[DFT-PBEsol] cubic HoN (holmium nitride) (Fm-3m, cubic): conventional cell volume = 112.1 Å³, number of formula units Z = 4
[optPBE-vdW] monoclinic Bi2SSeCl2 (Cm, monoclinic): conventional cell volume = 362.9 Å³, number of atoms in the cell = 12
[DFT (r2SCAN)] orthorhombic WMoGeSi3 (Amm2, orthorhombic): unit cell volume = 165.5 Å³, number of formula units Z = 2, volume per atom = 13.79 Å³
[DFT-PBEsol] orthorhombic ZrNbTaAu2 intermetallic (Cmcm, orthorhombic): volume of the unit cell = 360.6 Å³, number of formula units Z = 4
[DFT-PBEsol] KAcPH (P4/nmm): volume of the unit cell = 178.8 Å³, number of formula units Z = 2
[DFT (r2SCAN)] monoclinic GdPd2Au2 intermetallic (C2/m, monoclinic): volume of the unit cell = 183.6 Å³, number of formula units Z = 2
[PET-OMat-S (machine-learned potential)] cubic HfCoNiZn intermetallic (F-43m, cubic): unit cell volume (Z = 4) = 220.0 Å³
[PET-MAD-S 1.6 (machine-learned potential)] MgCdW2O6 (R3): unit-cell volume (hexagonal axes) = 337.7 Å³, number of atoms in the cell = 30
[hybrid DFT (HSE06)] tetragonal GeSe2 (I-42d, tetragonal): unit cell volume (Z = 4) = 344.0 Å³, volume per atom = 28.67 Å³
[DFT (r2SCAN)] tetragonal NaYC (sodium yttrium carbide) (I4/mmm, tetragonal): unit cell volume = 275.5 Å³, number of formula units Z = 4
[DFT (r2SCAN)] hexagonal Rb2Nb3Sn5I (rubidium niobium tin iodide) (P-6m2, hexagonal): unit cell volume (11 atoms) = 395.0 Å³, volume per atom = 35.91 Å³
[DFT (r2SCAN)] Ti2HgN (P63/mmc): unit cell volume (Z = 2) = 113.2 Å³, volume per atom = 14.15 Å³
[DFT (LDA)] Mg2Pt5P2 (P4/mmm): cell volume (9 atoms) = 134.9 Å³, volume per atom = 14.99 Å³
[DFT (r2SCAN)] NbNi6Al (P-6m2): cell volume V = 92.00 Å³, number of atoms in the cell = 8
[r2SCAN+U] Sr2NiIrO6 (Fm-3m): unit cell volume = 487.6 Å³, number of atoms in the cell = 40
[DFT (r2SCAN)] Sr2LaTaO6 (P21): cell volume V = 299.4 Å³, number of formula units Z = 2, volume per atom = 14.97 Å³
[r2SCAN+rVV10] tetragonal BaCd2ZnTe4 (barium cadmium zinc telluride) (I-42m, tetragonal): cell volume (16 atoms) = 521.3 Å³
[DFT-PBEsol] SiGeO4 (F-43m): cell volume V = 453.6 Å³, number of formula units Z = 4
[DFT-PBEsol] AgCuZn4 (C2/m): unit cell volume = 165.1 Å³, number of formula units Z = 2
[DFT (r2SCAN)] tetragonal MoPt intermetallic (P4/mmm, tetragonal): conventional cell volume = 30.31 Å³, number of formula units Z = 1
[MACE-MPA-0+D3(BJ) (machine-learned potential)] rhombohedral MgZnO2 (magnesium zinc oxide) (R3m, rhombohedral): conventional cell volume (hexagonal axes) = 289.0 Å³, number of formula units Z = 6
[DFT (r2SCAN)] triclinic Y4Sc2WO12 (yttrium scandium tungsten oxide) (P1, triclinic): conventional cell volume (Z = 1) = 243.6 Å³
[TM] monoclinic HfMoSn2S8 (hafnium molybdenum tin sulfide) (C2/m, monoclinic): unit cell volume = 528.0 Å³, number of atoms in the cell = 24
[DFT-PBEsol] SrY2F8 (P4/mmm): volume of the conventional unit cell = 167.1 Å³, number of atoms in the cell = 11
[DFT (r2SCAN)] zinc-blende AlAs (F-43m): conventional cell volume = 182.9 Å³, number of atoms in the cell = 8, volume per atom = 22.86 Å³
[DFT (r2SCAN)] tetragonal Sc5Co4Pd intermetallic (P4/mmm, tetragonal): volume of the unit cell (10 atoms) = 155.4 Å³
[r2SCAN+rVV10] monoclinic Y2BrCl5 (Cm, monoclinic): conventional cell volume = 490.6 Å³, number of atoms in the cell = 16
[hybrid DFT (HSE06)] LiAgSe (Cmme): unit cell volume (Z = 4) = 265.9 Å³, volume per atom = 22.16 Å³
[r2SCANh] monoclinic TlCu12In6Al5S24 (C2, monoclinic): unit cell volume = 1929 Å³, number of atoms in the cell = 96, volume per atom = 20.09 Å³
[revTPSS] Sc2InN3 (P-3m1): cell volume = 71.62 Å³, number of formula units Z = 1, volume per atom = 11.94 Å³
[DFT-PBE] tetragonal LiGdSiO4 (I-4, tetragonal): unit cell volume = 161.4 Å³, number of atoms in the cell = 14
[hybrid DFT (HSE06)] monoclinic BiNbO4 (bismuth niobium oxide) (C2/c, monoclinic): volume of the unit cell (24 atoms) = 313.8 Å³